DFT results

r²SCAN run on hexagonal ZnIrMgSi (P6_3mc) finished: unit cell volume (Z = 2) = 123.7 Å³
TPSS run on YInN2 (R-3m) finished: cell volume V (hexagonal axes) = 164.7 Å³, number of atoms in the cell = 12
r2SCAN+rVV10 run on rhombohedral RhLaH6 (R-3m) finished: unit-cell volume (hexagonal axes, Z = 3) = 219.1 Å³, volume per atom = 9.131 Å³
PET-OMat-S (machine-learned potential) run on Ta2NbC2 (C2/c) finished: unit cell volume = 264.0 Å³, number of formula units Z = 4
PET-OMat (a learned potential that was trained on PBE), at its own relaxed structure and not DFT's run on Zr5Sn3 (P63/mcm) finished: volume of the unit cell (Z = 2) = 366.1 Å³
PBEsol run on Ir8Mg5CdSi2 (Amm2) finished: cell volume V = 453.5 Å³, number of formula units Z = 2
RPBE run on rhombohedral Pb2STe (R-3m) finished: volume of the conventional unit cell (hexagonal axes) = 388.1 Å³, number of formula units Z = 3
r²SCAN run on tetragonal ZnAgPd2 (P4/mmm) finished: conventional cell volume = 60.08 Å³, number of atoms in the cell = 4
PBE run on θ-TaN (P-6m2) finished: unit cell volume (Z = 1) = 21.84 Å³
BEEF-vdW run on orthorhombic Be3Hg2S2Te3 (Imm2) finished: unit cell volume = 488.1 Å³, number of formula units Z = 2
MACE-MPA-0 (machine-learned potential) run on C14 Zn2Ti (P6_3/mmc) finished: unit cell volume (12 atoms) = 181.5 Å³
PBE run on perovskite RhSmO3 finished: unit-cell volume = 242.6 Å³, number of atoms in the cell = 20
WC run on trigonal MnMgF6 (P312) finished: unit cell volume = 89.63 Å³, number of formula units Z = 1
SevenNet-l3i5 (machine-learned potential) run on monoclinic In2Sr3As4 (C2/m) finished: cell volume V = 573.1 Å³, number of atoms in the cell = 18
MACE-MPA-0 (machine-learned potential) run on monoclinic ordered Hf0.5Zr0.5GeO4 (P2) finished: cell volume V (12 atoms) = 151.4 Å³, volume per atom = 12.62 Å³
WC run on monoclinic TaRb3TeSePo2 (Cm) finished: volume of the conventional unit cell (Z = 2) = 653.6 Å³, volume per atom = 40.85 Å³